crystal; symmetry; method; result
rhombohedral sodium lutetium sulfide (NaLuS2); R-3m; BLYP; unit-cell volume (hexagonal axes, Z = 3) 276.2 Å³
orthorhombic corrosive sublimate (HgCl2); Pnma; optB88-vdW; "unit-cell volume 329.6 Å³; number of formula units Z 4"